[r²SCAN] Fe₅Ta (space group F4̄3m): energy of formation = -0.04 eV/atom
[r²SCAN] Co₄Ni₅ (space group I4/mmm): energy of formation = 0.00 eV/atom
[r2SCAN+rVV10] Al₂MgTe₄ (space group I4̄): energy of formation = -0.69 eV/atom
[r2SCAN+rVV10] NiOSc₂ (space group R3m): energy of formation = -1.63 eV/atom
[r2SCAN+rVV10] Nb₂SnTe₄ (space group P2₁/c): energy of formation = -0.52 eV/atom
[r²SCAN] O₉Se₃Y (space group Cc): energy of formation = -1.24 eV/atom
[r2SCAN+rVV10] AuNSSi (space group Pca2₁): energy of formation = -0.60 eV/atom
[PBE0] rock salt hafnium carbide (space group Fm3̄m): energy of formation = -1.02 eV/atom; vs measured: formation enthalpy -209.7 kJ/mol (fcc)
[PBEsol] InGaSb2 (space group P4/nmm): energy of formation = 0.01 eV/atom
[r²SCAN] HfInMgZn (space group Pmmm): energy of formation = -0.20 eV/atom
[MS1] ordered Sc₀.₅Ga₀.₅N (space group Cm): energy of formation = -1.03 eV/atom
[r2SCAN+rVV10] NpO₈PbTe₂ (space group C2/m): energy of formation = -1.81 eV/atom
[r²SCAN] CPZr₃ (space group Cmcm): energy of formation = -1.17 eV/atom
[r²SCAN] CoGeLa₂N (space group P2₁/m): energy of formation = -0.90 eV/atom
[r²SCAN] CdLaOP (space group R3̄m): energy of formation = -1.99 eV/atom
[optB86b-vdW] Ga₂S₃ (gallium(III) sulfide) (space group R3̄m): energy of formation = -0.59 eV/atom; vs measured: Ga2S3 (Cc): formation enthalpy -122.8 kcal/mol (298 K)
[r2SCAN+U] Cu₄KO₄Tl₃ (space group C2): energy of formation = -0.76 eV/atom
[r²SCAN] Li4HfTiO6 (space group C2): energy of formation = -2.92 eV/atom
[PBE+U] distorted rutile molybdenum dioxide: energy of formation = -2.06 eV/atom; vs measured: formation enthalpy -589 kJ/mol (monoclinic)
[r2SCAN+rVV10] Bi3S5 (space group C2/m): energy of formation = -0.34 eV/atom
[HSE06] AlNa₂ScTe₄ (space group P2/m): energy of formation = -1.05 eV/atom
[r2SCAN+rVV10] Br₂CeCl₆Tl₃ (space group P2/m): energy of formation = -1.50 eV/atom
[HSE06] GaS₂V (space group R3̄m) (remark: doubtful: it includes the strain energy of another functional's geometry): energy of formation = -0.66 eV/atom
[r2SCAN+rVV10] Ga₄La₃ (space group Immm): energy of formation = -0.75 eV/atom